Computed values

Formula & Symmetry & Case & Theory & Remark & Result \\
\hline
AlPtTm & Pnma, #62 & - & r²SCAN & - & phonon energy at 50% accumulation of the 77 K electrical resistivity 9.8 meV \\
Sn$_4$IrRh$_3$Ca$_2$ & P$\bar{4}$m2, #115 & - & r²SCAN & metallic, and in good metals electrons carry most of the heat & B/G 4.34; longitudinal wave speed c$_L$ 4.16 km/s; transverse speed of sound 1.75 km/s; average sound speed v$_{avg}$ 1.97 km/s; Debye temperature 212 K; minimum lattice thermal conductivity κ$_{min}$ 0.55 W m⁻¹ K⁻¹ \\
Co$_2$NpB$_6$ & Immm, #71 & - & r²SCAN & - & mean Bader effective charge Q$_B$ of Np 1.58 e; mean Bader effective charge Q$_B$ of Co 0.27 e; mean Bader effective charge Q$_B$ of B -0.35 e \\
Ni$_9$Mn$_2$Zr & P4/mmm, #123 & - & r²SCAN & - & NN Mn–Ni separation 2.50 Å; shortest Ni–Ni bond length 2.50 Å; NN Zr–Ni separation 2.56 Å \\
Ga$_3$AsTeSe$_2$ & Cm, #8 & - & r²SCAN+rVV10 and r²SCAN & - & single-crystal elastic constant C11 96.1 GPa; single-crystal elastic constant C12 10.7 GPa; single-crystal elastic constant C13 21.9 GPa; single-crystal elastic constant C22 103 GPa; single-crystal elastic constant C23 30.4 GPa; single-crystal elastic constant C33 91.5 GPa \\
C$_7$H$_4$CuN$_4$O$_3$ & P$\bar{1}$, #2 & - & r²SCAN+rVV10 & - & hole effective mass at 7° from the c axis 2.9 mₑ; hole eff. mass (9° from a) 4.7 mₑ; effective hole mass at 9 degrees from the direction perpendicular to the a–c plane 14 mₑ \\
RhLaF$_6$ & R$\bar{3}$, #148 & - & AM05 & doubtful: it relaxed to a cell whose proportions differ from the given one's by over 8% & calculated lowest direct bandgap 1.923 eV \\
Rh (001) in contact with polar orthorhombic hafnia-structured HfO$_2$ (210) & - & - & r²SCAN+rVV10 with HSE06 band edges & - & Schottky barrier height for electrons 2.84 eV \\
SbBO$_3$ & P2$_1$/c, #14 & - & r²SCAN + spin-orbit coupling & - & SOC-induced valence-band spin splitting 0.00 meV; valence-band spin-splitting constant 0.00 eV Å; CB spin splitting 0.00 meV; spin-splitting strength α in the conduction band 0.00 eV Å \\
(213) CdRaO$_2$ surface & I4/mcm, #140 & - & r²SCAN & perhaps lowered by a distortion & specific surface energy 0.7 J m⁻² \\
hexagonal perovskite Nb$_4$Ba$_5$O$_{15}$ & - & - & r²SCAN & - & total magnetic moment per atom 0.0 Bohr magnetons per atom \\
potassium hexaiodorhenate (K$_2$ReI$_6$) & P2$_1$/c, #14 & - & r²SCAN+rVV10 shifted to the HSE06 gap & - & calculated excess of the optical onset over the energy gap 0.13 eV; absorption threshold for vertical transitions at α = 10 μm⁻¹ 2.59 eV; α$_{direct}$ at λ = 589 nm 0.00 per μm; η$_{max}$ of an ideal 0.5 μm thick solar cell (direct transitions only) 13.6 % \\
Pt$_3$RhSb$_8$ & R$\bar{3}$, #148 & - & r²SCAN & - & free-carrier plasma frequency 3.17 eV; rms band velocity at the Fermi level 5.92 ×10⁵ m/s; ρλ 31.0 ×10⁻¹⁶ Ω m²; ħω_p,min 3.10 eV; highest plasma frequency ω$_p$ in any direction 3.30 eV; figure of merit ρλ along the optimal transport axis 28.8 ×10⁻¹⁶ Ω m² \\
PtY$_3$O & Cmcm, #63 & - & r²SCAN & - & real dielectric function ε$_1$(633 nm) -1.6; Im(ε) at 633 nm 13 \\
MgH$_2$Se$_2$O$_8$ & P2$_1$/c, #14 & - & r²SCAN & - & zz component of the Mg electric-field-gradient tensor in its principal axis system 0.50 ×10²¹ V/m²; magnesium electric field gradient (EFG) asymmetry parameter 0.15; magnitude of the Mg quadrupole coupling constant 2.40 MHz; highest Mg NQR frequency 0.715 MHz; zz component of the H electric-field-gradient tensor in its principal axis system 2.90 ×10²¹ V/m²; hydrogen electric field gradient (EFG) asymmetry parameter 0.19 \\
SrP$_2$S$_6$ & C2/c, #15 & - & HSE06 & - & calculated E$_g$ (direct) 3.11 eV; calculated band-gap energy (incl. SOC) 3.02 eV \\
CrPuB$_2$O$_6$ & R$\bar{3}$, #148 & - & r²SCAN+U shifted to the HSE06 gap & - & index of refraction at 589 nm for light polarized perpendicular to the c-axis 1.95; RI at 589 nm (along c) 1.90 \\
tritin tetroxide (Sn$_3$O$_4$) & P2$_1$/c, #14 & T = 600 K & r²SCAN+rVV10 & - & phonon frequency at which cumulative κ$_{lat}$ reaches 50% of the total 43 cm^-1; phonon frequency at which cumulative κ$_{lat}$ reaches 90% of the total 142 cm^-1 \\
Cu$_2$AgPSe$_4$ & I$\bar{4}$2m, #121 & - & r²SCAN + spin-orbit coupling & The undoped crystal's own electrons and holes change the coefficient by 10 μV/K or more up to 10¹⁸ per cm³ at 600 K and up to 10¹⁹ at 900 K, and the second set's often at heavier doping and lower temperature too. Those values, of which some even have their sign reversed, hang on the gap, and on giving electrons and holes the same relaxation time. r2SCAN usually makes a gap too narrow. HSE06 gives these bands a gap of 1.22 eV & thermoelectric power of the undoped crystal at 300 K with density-of-states scattering -841 μV/K; thermoelectric power of the undoped crystal at 600 K with density-of-states scattering -409 μV/K; thermoelectric power of the undoped crystal at 900 K with density-of-states scattering -262 μV/K \\
Ba$_4$SiSb$_4$ & P4$_2$/nmc, #137 & - & r²SCAN & - & r²SCAN energy gap without spin-orbit interaction 0.27 eV \\
amorphous Ga26Ge20Se54 & - & - & r²SCAN+rVV10 & a learned potential made the glass & harmonic specific heat at 100 K 0.227 J g⁻¹ K⁻¹; harmonic specific heat at 150 K 0.274 J g⁻¹ K⁻¹; harmonic specific heat at 200 K 0.296 J g⁻¹ K⁻¹; harmonic specific heat at 250 K 0.308 J g⁻¹ K⁻¹; harmonic specific heat at 300 K 0.315 J g⁻¹ K⁻¹; harmonic specific heat at 400 K 0.322 J g⁻¹ K⁻¹ \\
Ag$_3$TeSe$_3$Cl & R3m, #160 & - & r²SCAN+rVV10 & - & formation energy relative to the convex hull 32 meV per atom; cohesive energy of the solid 2.88 eV per atom; crystal density 5.48 g/cc; E$_{form}$ (SOC) -0.197 eV per atom \\
BiRuSe & P21/c & - & r²SCAN & - & electron effective mass along the b axis 0.30 mₑ; m$_e$* (8° from [10$\bar{1}$]) 0.49 mₑ; m$_e$* (8° from [101]) 1.4 mₑ \\
AlNb$_2$HfC$_2$ & P6$_3$/mmc, #194 & - & r²SCAN & - & magnitude of the Nb quadrupole coupling constant 26.7 MHz; highest Nb NQR frequency 4.44 MHz; zz component of the Al electric-field-gradient tensor in its principal axis system -4.16 ×10²¹ V/m²; aluminum electric field gradient (EFG) asymmetry parameter 0.00; magnitude of the Al quadrupole coupling constant 14.7 MHz; highest Al NQR frequency 4.42 MHz \\